Simulation summary

formula  space group  case  theory  remark  highest charge state in which the defect is stable [e]  minimum stable defect charge q [e]
alpha-quartz SiO2  P3221  As on Si's site next to Ga on Si's site  HSE06 hybrid DFT  shallow levels aren't counted  1  -2
α-GaN  -  Be-F pair (Be$_{Ga}$–F$_{N}$)  HSE06 hybrid DFT  shallow levels aren't counted  1  -1